According to r2SCAN shifted to the HSE06 gap, RaHf(BO3)2 (R-3c) has a refractive index at 589 nm (E ⊥ c) of 1.82 and an index of refraction along c at a wavelength of 589 nm of 1.74.